Q: What does r2SCAN+rVV10 give for NbSi2(0001) (C40 type) covered by W(110)?
A: The interfacial separation is 2.16 Å.

Q: What does r2SCAN+rVV10 give for HfC(110) (rock salt type) covered by Cu(001)?
A: The interfacial separation is 1.89 Å.

Q: What does r2SCAN+rVV10 give for Pt(111) on CeO2(110) (fluorite structure)?
A: The interfacial separation is 2.24 Å.

Q: What does r2SCAN+rVV10 give for CaF2(110) (fluorite type) covered by Ba(110)?
A: The interfacial separation is 2.33 Å.

Q: What does r2SCAN+rVV10 give for Li3PO4(110) (lithiophosphate type) covered by Ag(111)?
A: The interfacial separation is 2.52 Å.

Q: What does r2SCAN+rVV10 give for Ni2Si(210) (Co2Si type) covered by Ni(001)?
A: The interfacial separation is 1.46 Å.

Q: What does r2SCAN+rVV10 give for Al-terminated Ti2AlN(0001) (211 MAX type) covered by Co(0001)?
A: The interfacial separation is 2.08 Å.

Task: estimate the r2SCAN+rVV10 result for CaF2(110) (fluorite type) covered by Rh(111).
Answer: interfacial separation 2.48 Å

Task: estimate the r2SCAN+rVV10 result for Fe(110) on Sc2O3(110) (bixbyite structure).
Answer: interfacial separation 1.78 Å

Task: estimate the r2SCAN+rVV10 result for B2O3(01−11) (trigonal boria type) covered by Ag(111).
Answer: interfacial separation 2.66 Å

Q: What does r2SCAN+rVV10 give for Ca-terminated CaSnO3(010) (orthorhombic perovskite type) covered by Fe(110)?
A: The interfacial separation is 2.43 Å.

Task: estimate the r2SCAN+rVV10 result for Si3N4(10−10) (β-silicon nitride structure) covered by CuPd(110).
Answer: interfacial separation 1.82 Å